According to r²SCAN, a neutral missing O atom (VO) in two-layer pseudowollastonite (CaSiO3) has a change of the net moment by a vacancy of 0.00 μB.
According to r²SCAN, a neutral missing Bi atom (VBi) in BiInO3 (Pna21) has a change of the net moment by a vacancy of 1 μB.